Formula & Symmetry & Case & Theory & Remark & Result \\
\hline
Li2Pu2Br7 & P-1 & - & r²SCAN+rVV10 & - & effective mass of holes in a direction inclined at 10° to [110] 18 m0 \\
(311)-oriented quaternary Heusler MnCoNiSn surface & - & - & r²SCAN & - & surface energy per unit area 1.67 J/m² \\
monoclinic strontium metaniobate & - & electrons in the conduction band & HSE06 + SOC & - & thermoelectric power (TEP) at 600 K with doping of 1e+18 per cubic centimetre -713 μV/K; thermoelectric power (TEP) at 600 K with doping of 1e+19 per cubic centimetre -514 μV/K; thermoelectric power (TEP) at 600 K with doping of 1e+20 per cubic centimetre -318 μV/K; thermoelectric power (TEP) at 600 K with doping of 1e+21 per cubic centimetre -136 μV/K \\
La2GaAlO6 & C2/m & holes & HSE06 + SOC & - & highest power factor normalised by the relaxation time at 300 K 48 ×10¹⁰ W/(m K² s); highest power factor normalised by the relaxation time at 600 K 73 ×10¹⁰ W/(m K² s); highest power factor normalised by the relaxation time at 900 K 79 ×10¹⁰ W/(m K² s) \\
Fe2Pt3 & I4/mmm & - & r²SCAN & - & total magnetic moment per atom 1.50 μB/atom \\
Ca2YRh4Sb3 & P-4m2 & - & r²SCAN & - & formation energy from the elements -0.84 eV per atom \\
Ba3SrPtBi2 & Immm & - & HSE06 & - & calculated direct band gap 1.07 eV; calculated E_g (with SOC) 0.21 eV; calculated lowest direct bandgap including spin-orbit interaction 0.77 eV \\
Rb2Pu3OsO12 & P-1 & - & r²SCAN+U & - & total magnetic moment per atom 0.00 μB/atom \\
Ba3ScNp2O9 & Cm & - & r²SCAN+U & - & electric field gradient V_zz at Sc 0.67 ×10²¹ V/m²; asymmetry parameter η of the Sc EFG tensor 0.31; Sc NQCC (absolute value) 3.59 MHz; highest ν_NQR(Sc) 0.762 MHz \\
MgAg2SnTe4 & Fmm2 & - & PBEsol+D3(BJ) & - & calculated band gap 0.00 eV \\
amorphous Al52Zn20Si18La10 oxide & - & - & r²SCAN+rVV10 & a learned potential made the glass & mass density (ρ) 3.792 g cm⁻³; tensile modulus 106 GPa; ⟨CN_cation⟩ 4.61; mean bond distance 1.925 Å; formation energy per atom -2.97 eV per atom \\
LaY5N6 & C2/m & - & r²SCAN & - & incompressibility 161 GPa \\
barium zirconate & R-3c & N substituting for O (N(O)) & r²SCAN with HSE06 band edges & further charges may be stable & no. of unpaired electrons for defect charge +3 2; no. of unpaired electrons for defect charge +2 1; no. of unpaired electrons for defect charge 0 1; no. of unpaired electrons for defect charge -1 0.00 \\
Ti3Co2Ag & P4/mmm & - & r²SCAN & - & real relative permittivity (n² − k²) at 633 nm 2.6; imaginary part of the dielectric function at 633 nm 16 \\
Sr2LaMn2O7 & I4mm & - & r²SCAN+U & - & 4d-projected local density of states at the Fermi level per eV per strontium atom 0.002; 5d-projected local density of states at the Fermi level per eV per lanthanum atom 0.010; 4f-projected local density of states at the Fermi level per eV per lanthanum atom 0.003; 3d-projected local density of states at the Fermi level per eV per manganese atom 0.25; 2p-projected local density of states at the Fermi level per eV per oxygen atom 0.050 \\
Dy2Te4SO14 & P-1 & - & r²SCAN & - & incompressibility 54 GPa \\